Calculated properties

| crystal | space group | theory | result |
|---|---|---|---|
| SnNi2Zr2 | Cmmm | MACE-MPA-0 (machine-learned potential) | unit cell volume (Z = 2) 176.8 Å³ |
| Pt2BaBAs | I4mm | r²SCAN | volume of the unit cell (Z = 2) 202.2 Å³ |
| PdAu3 | P6_3/mmc | PBEsol | cell volume V 130.9 Å³; number of atoms in the cell 8 |
| AuInSb | I4mm | PBEsol | volume of the conventional unit cell 134.9 Å³; number of atoms in the cell 6 |
| Fr2PBr5 | I4mm | PBEsol | cell volume V 624.3 Å³; number of formula units Z 2; volume per atom 39.02 Å³ |
| SnSrSe2 | Pm | r²SCAN+rVV10 | cell volume V 111.1 Å³; number of formula units Z 1; volume per atom 27.78 Å³ |
| C15 CaPt2 | Fd-3m | TPSS | volume of the conventional unit cell (24 atoms) 451.5 Å³; volume per atom 18.81 Å³ |
| RhSn2 | Fm-3m | HISS | cell volume V 248.7 Å³; number of formula units Z 4 |
| Bi3La2Sr | P-3m1 | r²SCAN+rVV10 | unit cell volume 223.9 Å³; number of formula units Z 1 |
| ordered Hf0.5Ti0.5CuGe | Cmcm | PET-MAD-S 1.6 (machine-learned potential) | conventional cell volume 364.6 Å³; number of atoms in the cell 24 |
| Ge2ZnH6 | I4/mmm | PET-MAD-S 1.6 (machine-learned potential) | cell volume V (Z = 2) 168.9 Å³; volume per atom 9.385 Å³ |
| theophrastite (H2NiO2) | - | LDA+U | cell volume (5 atoms) 35.25 Å³ |